DFT results

Formula	Symmetry	Method	Result
tetragonal Y4CSn2	No. 139	r²SCAN+rVV10	unit cell volume 362.0 Å³; number of formula units Z 2
rutile SnO2	P42/mnm	rev-vdW-DF2	unit cell volume (Z = 2) 74.16 Å³; volume per atom 12.36 Å³